Computed values

Task: estimate the r2SCAN result for a W-on-Si substitution (WSi) in amorphous Si₃N₄ (mean over sites) (remark: the same calculation in HSE06 failed its lab check in oxides; a learned potential made the glass).
Answer: (2+/1+) level relative to the valence band maximum 0.40 eV, (1+/0) level relative to the valence band maximum 1.37 eV, acceptor ionization energy (0/1−) 1.99 eV and (1+/1−) level relative to the valence band maximum 1.68 eV

Q: What does r2SCAN+rVV10 with HSE06 band edges give for Nb vacancy in NbSe2Cl2 [P-1] (remark: further charges may be stable)?
A: The (1−/2−) level relative to the valence band maximum is 1.59 eV and the (1−/2−) level's depth below the conduction band minimum is 0.28 eV.

Task: estimate the PBE0 result for the Be–Be complex (BeAl–BeAl) in 2H-AlN.
Answer: (1−/2−) level relative to the valence band maximum 2.27 eV

Task: estimate the r2SCAN with HSE06 band edges result for interstitial O in MgSb2O4 [P42/mbc].
Answer: (2+/0) level relative to the valence band maximum 0.91 eV, (2+/0) level's depth below the conduction band minimum 2.52 eV, (1−/2−) level relative to the valence band maximum 2.27 eV and (1−/2−) level's depth below the conduction band minimum 1.16 eV